Calculated properties

## La2IrGe3 in Fmmm
r²SCAN results
mean Bader basin volume (La): 22.2 Å³
mean Bader basin volume (Ir): 26.8 Å³
mean Bader basin volume (Ge): 22.3 Å³

## LiPr₂Zn₁₆ in R3m, no. 160, (0001)-oriented surface
RPBE results
adsorption energy of C by RPBE: 2.58 eV

## Hf₃Zr₃AuSn in R3, no. 146
GGA-PBEsol results
volume: 20.5 Å³ per atom

## Cr₂PaMoO₈ in C2, no. 5
r2SCAN+U results
energy above hull: 127 meV/atom
density: 7.18 g/cm³
formation energy with spin-orbit coupling: -2.615 eV/atom

## MnZrSe3 in P21/m, at 600 K
r2SCAN+rVV10 results
median free path (heat carriers): 6.0 nm
median speed (heat carriers): 1.9 km/s
median lifetime (heat carriers): 3.0 ps

## SrGa₂S₄ in Cccm, no. 66
ensemble Monte Carlo (on r2SCAN's valleys corrected by HSE06) results
fall of the electrons' velocity between the field of its maximum and twice that field: 9 %
maximum drift velocity of electrons: 0.966 10⁷ cm/s
field at which electrons reach 90% of their maximum velocity: 160 kV/cm
electron mobility along the field by Monte Carlo: 86 cm²/(V s)
mean energy of electrons at 100 kV/cm: 0.064 eV
mean velocity of electrons over their first 50 nm at 100 kV/cm: 0.65 10⁷ cm/s

## Mg2AgAl in Pmmm
r²SCAN results
formation energy: -0.07 eV per atom

## Pnma Ni2Ge(001) on Cmcm Ta3N5(001)
r2SCAN+rVV10 with HSE06 band edges results
remark: this method failed a lab check: a barrier's change between two metals on one substrate
electron barrier: 0.36 eV
hole barrier: 1.87 eV

## Hf₆WSb₂ in P6̄2m, no. 189, 121Sb Mössbauer effect
r²SCAN results
isomer shift against InSb (Sb): 2.34 mm/s
quadrupole coupling (Sb): 0.42 mm/s
field gradient Vzz (Sb): -0.96 ×10²¹ V/m²
field gradient's asymmetry (Sb): 0.00

## SrCeO₃ in Pnma, no. 62
a search for hops corrected in HSE06 (with a learned potential, which alone relaxed some or all structures) results
migration barrier for O by vacancies in all three directions, by HSE06: 0.37 eV

## LaPt₂Al₃ in P6/mmm, no. 191
r²SCAN results
interband ε2 (3 eV): 7.9
interband ε2 (5 eV): 8.5

## C₁₄H₂₆CoO₆ in P1̄, no. 2
r2SCAN+rVV10 results
energy above hull: 120 meV/atom
cohesive energy: 4.44 eV/atom
density: 1.52 g/cm³

## Sr₂EuV₂O₈ in R3̄m, no. 166
r²SCAN results
site moments (Eu): 6.70 μB
site moments (V): 0.06 μB

## TaGe in P2₁3, no. 198
r²SCAN results
highest phonon frequency: 279 cm-1
mean phonon frequency: 163 cm-1
Debye temperature of the mean phonon frequency: 312 K
widest phonon gap: 30 cm-1
zero point energy: 30.3 meV/atom
isochoric specific heat at 298 K: 0.186 J/(g K)

## Ag₂NbV₂S₆ in P1̄, no. 2
r²SCAN results
energy above hull: 50 meV/atom
cohesive energy: 4.46 eV/atom
density: 4.60 g/cm³

## ScZrNi4Al2 in P-6m2, (10-11) surface, ending in Sc over Ni
r²SCAN results
work function: 3.40 eV

## Ta2Ag9Ni in P4/mmm
PBEsol+SOC results
remark: doubtful: a missing or small moment may come from starting with too little spin, or none
magnetic moment: 0.00 μB per atom

## Zr3C in P3m1
r²SCAN results
magnetic moment: 0.00 μB per atom

## GaAlSb2 in I-42d, holes
HSE06 + spin-orbit coupling results
highest power factor over relaxation time (with a coefficient of at least 100 microvolt per K, 600 K): 15 ×10¹⁰ W/(m K² s)
highest power factor over relaxation time (with a coefficient of at least 100 microvolt per K, 900 K): 33 ×10¹⁰ W/(m K² s)

## P4/nmm AgLaOS(001) on P43212 Cu2S(101), fit 2
r2SCAN+rVV10 results
work of separation: 1.47 J/m²
shortest distance across: 2.25 Å
interface dipole: -1.19 eV

## TaVSn in I4mm
r²SCAN results
reflectance (450 nm): 51 %
reflectance (550 nm): 53 %
reflectance (633 nm): 54 %
reflectance (650 nm): 55 %

## AlGaN₂(0001)/Ag₃In interface
r2SCAN with HSE06 band edges results
remark: this method failed its lab check
electron barrier: 1.80 eV
hole barrier: 2.38 eV

## Co₂Pt₇ in Fmmm, no. 69
r²SCAN results
density of states within about 0.2 eV of the Fermi level: 0.787 states/eV per atom
spin polarisation near the Fermi level: -27.14 %
largest spin moment on one atom: 2.307 μB

## Ba₂FePtO₆ in Fm3̄m, no. 225
HSE results
calculated band gap: 0.00 eV